Calculated properties

| crystal | symmetry | theory | Fröhlich-model mass m* of valence-band holes [m0] | Frohlich mass (electron) [m0] |
|---|---|---|---|---|
| Na3LaNd2Te6 | C2/m | r2SCAN | 0.64 | 0.50 |